- intermetallic BaIn2GaSn (Imm2): r²SCAN conventional cell volume 292.3 Å³, number of formula units Z 2
- intermetallic LaRh2Ga3 (P6/mmm): r²SCAN conventional cell volume 107.3 Å³, number of atoms in the cell 6
- tantalum phosphide (TaP) (I41md): GGA-PBEsol conventional cell volume (Z = 4) 123.8 Å³
- CsRbSe (F-43m): LDA conventional cell volume (Z = 4) 505.9 Å³, volume per atom 42.16 Å³
- intermetallic SmLa (Pm-3m): SevenNet-0 (machine-learned potential) conventional cell volume 71.24 Å³, number of formula units Z 1, volume per atom 35.62 Å³
- cesium copper rhodium fluoride (Cs2CuRhF6) (Fm-3m): r²SCAN conventional cell volume 620.6 Å³, number of atoms in the cell 40
- zinc manganese oxide (ZnMn3O10) (P1): r2SCAN+U+rVV10 conventional cell volume (28 atoms) 356.4 Å³, volume per atom 12.73 Å³
- platinum titanium silicide (Pt4TiSi3) (Cmm2): r²SCAN (remark: doubtful: the cells may differ in a second way, such as a distortion that only some of them made, so their differences needn't come from the stated change) conventional cell volume 239.5 Å³, number of atoms in the cell 16, volume per atom 14.97 Å³
- Si2C3 (R-3m): rVV10 conventional cell volume (hexagonal axes, 30 atoms) 306.9 Å³, volume per atom 10.23 Å³
- palladium aluminum oxide (PdAlO2) (R-3m): SevenNet-0 (machine-learned potential) conventional cell volume (hexagonal axes) 129.5 Å³, number of formula units Z 3
- lithium manganese oxide (Li2Mn3O4) (P-4): r²SCAN conventional cell volume 101.9 Å³, number of atoms in the cell 9
- LaZnGa2AlP4O (P3m1): GGA-PBEsol conventional cell volume (10 atoms) 194.8 Å³
- Rb3TeS2 (P-62m): r2SCAN+rVV10 conventional cell volume 460.8 Å³, number of formula units Z 2
- YNi2B2C (I4/mmm): GGA-PBEsol conventional cell volume (12 atoms) 126.6 Å³, volume per atom 10.55 Å³
- K2Ga2Sb2O7 (P-3m1): r²SCAN conventional cell volume 235.4 Å³, number of atoms in the cell 13
- intermetallic Sc5Ag4Cd (P4/mmm): MACE-MPA-0 (machine-learned potential) conventional cell volume (Z = 1) 208.0 Å³
- scandium gallium oxide (ScGaO3) (R3c): r²SCAN conventional cell volume (hexagonal axes) 318.0 Å³, number of formula units Z 6
- vanadium tantalum boride (VTaB2) (P-6m2): GGA-PBEsol conventional cell volume (4 atoms) 52.38 Å³, volume per atom 13.09 Å³
- MgCdSe2 (R3m): vdW-DF-cx conventional cell volume (hexagonal axes) 670.5 Å³, number of formula units Z 6, volume per atom 27.94 Å³
- K3PmCl6 (P21/c): r2SCAN+rVV10 conventional cell volume (Z = 2) 616.0 Å³
- Ga3PAs2 (Imm2): GGA-PBEsol conventional cell volume 261.2 Å³, number of formula units Z 2, volume per atom 21.76 Å³
- Ti2InN (R-3m): AM05 conventional cell volume (hexagonal axes, Z = 3) 169.7 Å³, volume per atom 14.14 Å³
- antifluorite Li2S (Fm-3m): PET-OMAD-S+D3(BJ) (machine-learned potential) conventional cell volume (Z = 4) 169.9 Å³, volume per atom 14.16 Å³
- magnesium tantalum niobium nitride (Mg4TaNbN6) (C2): PET-OMAD-S (machine-learned potential) conventional cell volume 293.1 Å³, number of formula units Z 2, volume per atom 12.21 Å³